Ni3AlSn (P-3m1) by r2SCAN -> volume of the unit cell (Z = 2) 135.8 Å³
Pt3NiGeSi3 (Pm) by PBE -> volume of the unit cell 120.2 Å³, number of atoms in the cell 8, volume per atom 15.02 Å³
Zr5Li2N6 (R-3m, No. 166) by r2SCAN -> volume of the unit cell (hexagonal axes) 440.7 Å³, number of formula units Z 3, volume per atom 11.30 Å³
Zn8PdV3 (P4/mmm, No. 123) by MACE-MPA-0 (machine-learned potential) (remark: not the ground state) -> volume of the unit cell 171.6 Å³, number of formula units Z 1, volume per atom 14.30 Å³
SnK2S6O21 (P-3, No. 147) by r2SCAN -> volume of the unit cell 915.0 Å³, number of formula units Z 2
TiSSe (P6_3mc, No. 186) by rVV10 -> volume of the unit cell (6 atoms) 128.1 Å³
LiAgF2 (R-3m) by PBE -> volume of the unit cell (hexagonal axes) 151.5 Å³, number of atoms in the cell 12, volume per atom 12.62 Å³
Cu2SrO2 (I4_1/amd, No. 141) by optB86b-vdW -> volume of the unit cell 292.6 Å³, number of formula units Z 4
Zn2MgC3N6 (C2/m, No. 12) by PBEsol (remark: doubtful: it relaxed to a cell whose proportions differ from the given one's by over 8%) -> volume of the unit cell 254.6 Å³, number of formula units Z 2, volume per atom 10.61 Å³
zinc germanium dinitride (R3m, No. 160) by PET-OMat-S (machine-learned potential) -> volume of the unit cell (hexagonal axes) 143.4 Å³, number of atoms in the cell 12, volume per atom 11.95 Å³
AlAg4Sc5 (P4/mmm, No. 123) by r2SCAN -> volume of the unit cell (10 atoms) 198.4 Å³
NbSi3C4 (P3m1, No. 156) by PBE -> volume of the unit cell (8 atoms) 91.61 Å³